Computed values

Y2PdTe (space group R-3m) | r²SCAN+rVV10 | bulk resistivity times mean free path along the axis where the product is largest: 25.7 ×10⁻¹⁶ Ω m²
Y6IrS4 (space group No. 63) | DFT (r2SCAN) | intraband plasma frequency: 2.35 eV | Fermi-surface rms average of vF: 3.44 ×10⁵ m/s | bulk resistivity × electron mean free path: 33.4 ×10⁻¹⁶ Ω m² | ωp,min: 1.84 eV | largest principal value of ωp: 2.74 eV | best-axis ρλ: 26.6 ×10⁻¹⁶ Ω m²
Li5AsO (space group No. 12) | hybrid DFT (HSE06) | calculated lowest direct bandgap: 2.24 eV | calculated band gap with SOC: 2.07 eV
MgZnGe (space group F-43m) | DFT (PBEsol) | calculated Eg: 0.0 eV
Ti8Zn (space group No. 139) | DFT (r2SCAN) | volume dependence of the magnetic moment, ∂ln m/∂ln V: 7.36 | bulk modulus B: 99.3 GPa
La(111)/ZrC(001) interface | r²SCAN+rVV10 | ideal work of separation (W_sep): 2.10 J m⁻² | Wad (capped at 2γ_metal): 1.70 J m⁻² | Young's contact angle: 0 degrees | interfacial distance: 2.53 Å
RhPdAl4 (space group No. 12) | DFT (r2SCAN) | position of the reflectivity dip: 520 nm | minimum reflectance of the dip: 47 %
Ti2NiZn3 (space group No. 191) | DFT (r2SCAN) | mean Bader basin volume V_Bader of Ti: 11.1 Å³ | mean Bader basin volume V_Bader of Ni: 15.7 Å³ | mean Bader basin volume V_Bader of Zn: 15.7 Å³
Ir4Zn (space group No. 87) | DFT (r2SCAN) | absorptive part of the interband relative permittivity at 0.5 eV: 83 | absorptive part of the interband relative permittivity at 0.75 eV: 90 | absorptive part of the interband relative permittivity at 1 eV: 73 | absorptive part of the interband relative permittivity at 1.25 eV: 68 | absorptive part of the interband relative permittivity at 1.5 eV: 69 | absorptive part of the interband relative permittivity at 2 eV: 51
CaY2S4 (space group No. 62), calcium on the yttrium site (Ca_{Y}), 4c site (0.39, 0.25, 0.92) | r²SCAN with HSE06 band edges (remark: further charges may be stable) | zero-phonon transition energy for electron capture by the q = 0 defect: 2.16 eV | relaxation energy for electron capture in charge state 0: 0.68 eV | mean phonon energy ħω for electron capture at q = 0: 31 meV | lower-bound estimate of the Huang–Rhys parameter S for electron trapping in charge state 0: 21.8 | classical barrier for nonradiative electron capture in the 0 charge state: 0.80 eV | emission maximum assuming radiative electron capture by a center of charge 0: 1.48 eV
Y2PdSn3 (space group No. 8) | DFT (r2SCAN) | N_4d(EF) of Y in states/(eV·Y atom): 0.92 | N_4d(EF) of Pd in states/(eV·Pd atom): 0.23 | N_5s(EF) of Sn in states/(eV·Sn atom): 0.052 | N_5p(EF) of Sn in states/(eV·Sn atom): 0.36
TaNbCo4 (space group Cmc21) | DFT (PBEsol) | volume per atom: 12 Å^3/atom
CrNi2Al3 (space group No. 123), +1% isotropic strain within the (001) plane | MACE-MPA-0 (machine-learned potential) (remark: not the ground state) | elastic strain energy: 0.662 meV atom⁻¹ | average in-plane stress (σxx + σyy)/2 (tensile > 0): 0.863 GPa
V2WO8 (space group No. 8), tungsten on the vanadium site (W_{V}), site at 0.38 0 0.21, multiplicity 2, Wyckoff letter a | hybrid DFT (HSE06) (remark: further charges may be stable) | trap level Et − Ev (+/0): 2.37 eV | trap depth Ec − Et (+/0): 0.29 eV
La2SF4 (space group No. 136) | DFT (r2SCAN) | static dielectric constant ε0: 15
breyite (CaSiO3) (space group No. 2), nitrogen dopant on an oxygen site (N_{O}), 2i Wyckoff site with reduced coordinates (0.45, 0.69, 0.86) | r²SCAN with HSE06 band edges | trap level Et − Ev (2+/+): 0.78 eV | trap depth Ec − Et (2+/+): 5.81 eV | trap level Et − Ev (+/0): 1.32 eV | trap depth Ec − Et (+/0): 5.27 eV | trap level Et − Ev (0/-): 2.53 eV | trap depth Ec − Et (0/-): 4.07 eV